Calculated properties

1. primitive tetragonal erbium rhodium boride: r2SCAN mean Bader atomic volume of erbium 13.7 Å³, mean Bader atomic volume of rhodium 14.7 Å³, mean Bader atomic volume of boron 7.7 Å³
2. ordered MgIn₀.₂₅Ga₃.₇₅ in #123: r2SCAN mean Bader atomic volume of magnesium 6.3 Å³, mean Bader atomic volume of indium 21.2 Å³, mean Bader atomic volume of gallium 21.3 Å³
3. TaNi2Cu in Pmmn: r2SCAN mean Bader atomic volume of tantalum 12.9 Å³, mean Bader atomic volume of nickel 12.3 Å³, mean Bader atomic volume of copper 11.7 Å³
4. CuRh₄La in #187: r2SCAN mean Bader atomic volume of lanthanum 19.9 Å³, mean Bader atomic volume of rhodium 17.3 Å³, mean Bader atomic volume of copper 12.4 Å³
5. Ga₃PtBa₃ in #12: r2SCAN mean Bader atomic volume of barium 31.4 Å³, mean Bader atomic volume of platinum 30.5 Å³, mean Bader atomic volume of gallium 30.8 Å³
6. WNi5Cu2 in I4/mmm: r2SCAN mean Bader atomic volume of tungsten 13.1 Å³, mean Bader atomic volume of nickel 11.0 Å³, mean Bader atomic volume of copper 11.2 Å³
7. TcAlSrO₅ in #15: r2SCAN mean Bader atomic volume of strontium 16.5 Å³, mean Bader atomic volume of aluminum 3.6 Å³, mean Bader atomic volume of technetium 9.5 Å³, mean Bader atomic volume of oxygen 14.6 Å³
8. Zn₄Y in #63: r2SCAN mean Bader atomic volume of yttrium 16.7 Å³, mean Bader atomic volume of zinc 17.9 Å³
9. Rh₆Cr₅Mo in #10: r2SCAN mean Bader atomic volume of molybdenum 13.5 Å³, mean Bader atomic volume of chromium 10.4 Å³, mean Bader atomic volume of rhodium 16.6 Å³
10. AlCaLiH₆ in #163: r2SCAN mean Bader atomic volume of lithium 3.3 Å³, mean Bader atomic volume of calcium 14.2 Å³, mean Bader atomic volume of aluminum 4.4 Å³, mean Bader atomic volume of hydrogen 11.8 Å³
11. ThAsS in #129: r2SCAN mean Bader atomic volume of thorium 20.7 Å³, mean Bader atomic volume of arsenic 22.3 Å³, mean Bader atomic volume of sulfur 24.7 Å³
12. Al₄As₂O₉ in #55: r2SCAN mean Bader atomic volume of aluminum 3.4 Å³, mean Bader atomic volume of arsenic 15.3 Å³, mean Bader atomic volume of oxygen 13.9 Å³
13. Ga₉Ru₅Ca₂ in #139: r2SCAN mean Bader atomic volume of calcium 12.3 Å³, mean Bader atomic volume of ruthenium 18.8 Å³, mean Bader atomic volume of gallium 14.8 Å³
14. Pd₂CaGe₂ in #129: r2SCAN mean Bader atomic volume of calcium 13.9 Å³, mean Bader atomic volume of palladium 21.3 Å³, mean Bader atomic volume of germanium 18.6 Å³
15. Sn₆PdSr₂ in #164: r2SCAN mean Bader atomic volume of strontium 20.3 Å³, mean Bader atomic volume of palladium 22.7 Å³, mean Bader atomic volume of tin 29.9 Å³
16. MoNb₂Se₆ in #12: r2SCAN+rVV10 mean Bader atomic volume of niobium 13.0 Å³, mean Bader atomic volume of molybdenum 14.7 Å³, mean Bader atomic volume of selenium 26.3 Å³